Crystal & Symmetry & System & Theory & Volume [Å³/atom] \\
\hline
Rh2CuAl3 & Cmmm, #65 & - & r2SCAN & 13 \\
CsLaW2O8 & C2/c, #15 & - & r2SCAN & 15 \\
TiMo3 & Fm-3m, #225 & (111) in-plane biaxial strain of +3% & PBEsol & 16 \\
GaAl2BN4 & I-4 & at 4 GPa & r2SCAN & 9 \\